DFT results

Ni2PtCo (P4/mmm) by SCAN → total magnetic moment per formula unit 4.21 μB
Hf3Te4 (P63/m) by r2SCAN+rVV10 → total magnetic moment per formula unit 0.00 μB
SrPbLuTaO6 (P21) by DFT-HSE06 → total magnetic moment per formula unit 0.00 μB
SnTaO4 (C2/c) by r2SCAN+rVV10 → total magnetic moment per formula unit 0.00 μB
USn (R-3m) by PBEsol+SOC (remark: another spin order may be lower) → total magnetic moment per formula unit 1.87 μB
Mg₂₃SnN₁₆ (#1) by r2SCANh → total magnetic moment per formula unit 0.00 μB
Tl4USe4 (C2/m) by r2SCAN+rVV10 → total magnetic moment per formula unit 2.00 μB
BaSi2 (I41/amd) by r2SCAN+rVV10 → total magnetic moment per formula unit 0.00 μB
Bi₆Mo₂O₁₅ (#1) by r2SCAN+rVV10 → total magnetic moment per formula unit 0.00 μB
Nb₂Co₄Al₃ (#164) by vdW-DF-cx+SOC (remark: another spin order may be lower) → total magnetic moment per formula unit 3.18 μB
monoclinic wolframite-type cupric tungstate by DFT-r2SCAN → total magnetic moment per formula unit 0.00 μB
VSSe (P3m1) by PBE+D3(BJ) (remark: doubtful) → total magnetic moment per formula unit 0.48 μB